We ran r²SCAN on VPd9Zn2 [P4/mmm, No. 123] and found that its shear elastic modulus is 53.8 GPa, its Young's modulus is 146 GPa, its lateral contraction ratio ν is 0.36, its ρ is 10.9 g/cm^3, its bulk modulus under hydrostatic loading is 175 GPa and its universal anisotropy factor AU is 1.6.
We ran r²SCAN on Hf2Pd9Cu [P4/mmm, No. 123] and found that its shear elastic modulus is 67.9 GPa, its Young's modulus is 181 GPa, its lateral contraction ratio ν is 0.33, its ρ is 12.5 g/cm^3, its bulk modulus under hydrostatic loading is 182 GPa and its universal anisotropy factor AU is 1.1.
We ran r²SCAN on Zr2InSb3 [P-4m2, No. 115] and found that its shear elastic modulus is 52.8 GPa, its Young's modulus is 133 GPa, its lateral contraction ratio ν is 0.26, its ρ is 7.64 g/cm^3, its bulk modulus under hydrostatic loading is 91.7 GPa and its universal anisotropy factor AU is 0.58.
We ran r²SCAN on Ca3Pt2Zn2P4 [P-3m1, No. 164] and found that its shear elastic modulus is 44.0 GPa, its Young's modulus is 113 GPa, its lateral contraction ratio ν is 0.29, its ρ is 5.90 g/cm^3, its bulk modulus under hydrostatic loading is 86.4 GPa and its universal anisotropy factor AU is 0.40.
When Mn4Co3 [R-3, No. 148] is calculated with r²SCAN, the shear elastic modulus is 104 GPa, the Young's modulus is 259 GPa, the lateral contraction ratio ν is 0.25, the ρ is 7.91 g/cm^3, the bulk modulus under hydrostatic loading is 170 GPa and the universal anisotropy factor AU is 0.32.
We ran r2SCAN+rVV10 on Rh2SnSb [Pmc21] and found that its shear elastic modulus is 70 GPa and its Young's modulus is 181 GPa.
When BaPd2In3 [Cmcm, No. 63] is calculated with r²SCAN, the shear elastic modulus is 24.2 GPa, the Young's modulus is 64.6 GPa, the lateral contraction ratio ν is 0.34, the ρ is 7.96 g/cm^3, the bulk modulus under hydrostatic loading is 63.6 GPa and the universal anisotropy factor AU is 0.58.
When SmNi3Zn9 [C2/m, No. 12] is calculated with r²SCAN, the shear elastic modulus is 50 GPa and the Young's modulus is 130 GPa.
We ran r²SCAN on TaNbIr6 [P4/mmm, No. 123] and found that its shear elastic modulus is 228 GPa, its Young's modulus is 560 GPa, its lateral contraction ratio ν is 0.23, its ρ is 20 g/cm^3, its bulk modulus under hydrostatic loading is 346 GPa and its universal anisotropy factor AU is 0.24.
We ran r2SCAN+rVV10 on C4H14Na2O9S4 [Pc] and found that its shear elastic modulus is 10.0 GPa, its Young's modulus is 25.8 GPa, its lateral contraction ratio ν is 0.30, its ρ is 1.89 g/cm^3, its bulk modulus under hydrostatic loading is 20.8 GPa and its universal anisotropy factor AU is 0.69.
When Cu4Mg2HfTiO8 [C2/c, No. 15] is calculated with r²SCAN, the shear elastic modulus is 50 GPa and the Young's modulus is 134 GPa.
When CoMoTeO6 [P21212] is calculated with r2SCAN+U+rVV10, the shear elastic modulus is 36 GPa and the Young's modulus is 92 GPa.